| compound | symmetry | theory | volume of the unit cell (36 atoms) [Å³] |
|---|---|---|---|
| La5Co2Cu2 | Ima2 | DFT (r2SCAN) | 902.2 |